Computed values

Cu9Se8 (space group Fm-3m, no. 225) / SevenNet-l3i5 (machine-learned potential) / conventional cell volume (68 atoms): 1314 Å³
W2S3Se (space group Cm, no. 8) / PBE+D3(BJ) / unit cell volume: 215.9 Å³ / number of formula units Z: 2
Na2TeCl4Br2 (space group I4/mmm, no. 139) / PET-OMAD-S (machine-learned potential) / cell volume: 516.0 Å³ / number of atoms in the cell: 18 / volume per atom: 28.67 Å³
Ba2ZnSeO6 (space group Fm-3m, no. 225) / DFT (LDA) / unit cell volume (40 atoms): 486.6 Å³
Zr4Zn3Al (space group P4/mmm, no. 123) / DFT (r2SCAN) / unit cell volume: 148.4 Å³ / number of formula units Z: 1
Hf3TiN5 (space group Cmcm, no. 63) / DFT (r2SCAN) / conventional cell volume (36 atoms): 407.9 Å³
VFe2Zn3 (space group P4/mmm, no. 123) / DFT (r2SCAN) / unit-cell volume (6 atoms): 76.83 Å³
Rb3TaTe4 (space group I-43m, no. 217) / hybrid DFT (HSE06) / unit-cell volume (Z = 2): 709.3 Å³
RbV2WO8 (space group C2/m, no. 12) / r²SCAN+U / unit cell volume (Z = 2): 414.2 Å³ / volume per atom: 17.26 Å³
Ge2TcO6 (space group Pnnm) / hybrid DFT (HSE06) / unit cell volume (Z = 2): 177.1 Å³ / volume per atom: 9.840 Å³
Fe6Mn5Ni (space group Immm, no. 71) / MACE-MPA-0 (machine-learned potential) / unit-cell volume (24 atoms): 264.4 Å³
KYPdO3 (space group Imm2, no. 44) / DFT (r2SCAN) / cell volume: 167.3 Å³ / number of atoms in the cell: 12
BePr3PS4 (space group P-43m) / DFT (PBEsol) / cell volume (9 atoms): 211.7 Å³
AgGaSe2 (space group P42/m, no. 84) / DFT (r2SCAN) / conventional cell volume: 248.7 Å³ / number of atoms in the cell: 8
LaSb (space group P4/mmm, no. 123) / DFT (LDA) / unit-cell volume: 58.81 Å³ / number of atoms in the cell: 2 / volume per atom: 29.40 Å³
Ag (space group Fm-3m) / TPSS / unit-cell volume: 68.42 Å³ / number of atoms in the cell: 4
Ta4Pt (space group R-3m, no. 166) / MS1 / unit-cell volume (hexagonal axes): 254.6 Å³ / number of formula units Z: 3 / volume per atom: 16.97 Å³
Ta4NbVN6 (space group P-6, no. 174) / hybrid DFT (HSE06) / volume of the unit cell (Z = 1): 130.9 Å³
LiYbPb (space group P-6m2, no. 187) / DFT (r2SCAN) / unit-cell volume (Z = 3): 222.0 Å³
L11 PtPd / DFT (PBE) / volume of the unit cell (hexagonal axes): 92.47 Å³ / number of formula units Z: 3
HfAlC (space group P4/nmm, no. 129) / DFT (r2SCAN) / unit cell volume: 82.08 Å³ / number of atoms in the cell: 6 / volume per atom: 13.68 Å³
MgTi2Pt9 (space group P4/mmm, no. 123) / DFT (r2SCAN) / unit cell volume: 181.0 Å³ / number of formula units Z: 1
face-centered cubic Pd / BLYP / volume of the unit cell (4 atoms): 65.13 Å³
CeIr2P2 (space group P4/nmm, no. 129) / DFT (PBEsol) / volume of the conventional unit cell (10 atoms): 161.3 Å³
Na2MgSb2 (space group P4/mbm) / DFT (r2SCAN) / conventional cell volume: 280.4 Å³ / number of atoms in the cell: 10
In8As7Sb (space group P-4m2, no. 115) / r²SCAN+D3(BJ)-ATM / cell volume: 463.1 Å³ / number of formula units Z: 1
HfZrN2 (space group I41/amd, no. 141) / DFT (r2SCAN) / unit-cell volume: 189.3 Å³ / number of formula units Z: 4 / volume per atom: 11.83 Å³
Mn4Fe5Co6Si5 (space group I-4, no. 82) / DFT (r2SCAN) / volume of the unit cell (40 atoms): 430.8 Å³
HgCdSTe (space group R3m, no. 160) / optB88-vdW / unit cell volume (hexagonal axes): 382.1 Å³ / number of formula units Z: 3 / volume per atom: 31.84 Å³
Rb2CuBrCl2I (space group Amm2, no. 38) / hybrid DFT (HSE06) (remark: not the ground state) / unit cell volume: 527.8 Å³ / number of formula units Z: 2
La4Co3IO14 (space group P1, no. 1) / r²SCAN+U / cell volume V: 292.8 Å³ / number of atoms in the cell: 22
schafarzikite (FeSb2O4) / r²SCAN+D4 / conventional cell volume: 433.2 Å³ / number of formula units Z: 4 / volume per atom: 15.47 Å³